DFT results

- Fe3AlN4 [R3m]: DFT (PBEsol) volume of the unit cell (hexagonal axes, 24 atoms) 228.7 Å³
- VSnH [P-6m2]: DFT (PBEsol) volume of the unit cell (3 atoms) 37.02 Å³
- Ba3Sc2S6 [I4/mmm]: PET-OMAD-S (machine-learned potential) volume of the unit cell 589.2 Å³, number of formula units Z 2
- PbCu7W8O32 [P1]: r²SCAN+U volume of the unit cell (48 atoms) 558.7 Å³
- Ge3Hf3N8 [Cc]: r2SCAN meta-GGA volume of the unit cell (56 atoms) 814.7 Å³
- CaRuO2S [P4/mmm]: MACE-MPA-0 (machine-learned potential) volume of the unit cell 78.67 Å³, number of atoms in the cell 5
- NbAuAg [Cmme]: r2SCAN meta-GGA volume of the unit cell 210.1 Å³, number of atoms in the cell 12
- Ge2O3 [R-3]: r²SCAN+rVV10 volume of the unit cell (hexagonal axes, Z = 6) 396.6 Å³